{"formula": "Sn2Mg3CuS8", "sg": "Imm2", "xc": "r2SCAN meta-GGA", "unit-cell volume (28 atoms) [Å³]": 581.8, "volume per atom [Å³]": 20.78}